DFT results

Crystal & Symmetry & Theory & Result \\
\hline
V6IrPd & Pm-3, cubic & r²SCAN & V 3d electron count per atom (filled states) 3.9; normalized first moment of the occupied V 3d projected density of states about EF -1.88 eV; Ir 5d electron count per atom (filled states) 7.8; normalized first moment of the occupied Ir 5d projected density of states about EF -4.09 eV; Pd 4d electron count per atom (filled states) 9.0; normalized first moment of the occupied Pd 4d projected density of states about EF -4.67 eV \\
Pb(AsF6)F & P-1, triclinic & r²SCAN+rVV10 & As 4p electron count per atom (filled states) 0.9; normalized first moment of the occupied As 4p projected density of states about the VBM -5.87 eV; F 2p electron count per atom (filled states) 5.5; normalized first moment of the occupied F 2p projected density of states about the VBM -2.82 eV \\